According to r²SCAN+U, AcCoO3 (Pm-3m) has a total spin moment of 2.0 μB/formula unit.
According to HSE06, YTiRuO6 (C2/m) has a magnetic moment of 0.00 μB per formula unit.
At the r²SCAN level, orthorhombic Ho3Mg3PdIn2H (Amm2, No. 38) (remark: 4f moments left out) shows a magnetic moment of 0.00 μB/formula unit.
According to r²SCAN+rVV10, orthorhombic Al3Si10P3 (Pmm2, No. 25) has a net magnetic moment of 0.00 μB per formula unit.
According to HSE06+D3, rhombohedral MgAs2Te4 (R-3m, No. 166) has a magnetic moment per formula unit of 0.00 μB.
At the r²SCAN+rVV10 level, tetragonal Li2BeGeSe4 (I-4, No. 82) shows a magnetic moment of 0.00 μB/formula unit.
According to r²SCAN+rVV10, BiNb2O7 (P2) (remark: the magnetic order is undecided) has a total magnetic moment of 0.00 μB per formula unit.
At the r²SCAN+rVV10 level, Eu(PF6)F (R3) (remark: the magnetic order is undecided) shows a magnetic moment per formula unit of 7.00 μB.